According to r2SCAN, BiTeO4 in Cc has a peak electromechanical coupling k² of the shear thickness mode of 24.1 %, a maximum e31,f of 3.99 C m⁻² and a maximum piezoelectric energy-harvesting figure of merit (FOM) of 40.9 GPa. At the r2SCAN+rVV10 and r2SCAN level, Ag6TaNbS8 in P-4m2 shows a peak electromechanical coupling k² of the shear thickness mode of 0.3 %, a maximum e31,f of 0.05 C m⁻² and a maximum piezoelectric energy-harvesting figure of merit (FOM) of 0.06 GPa.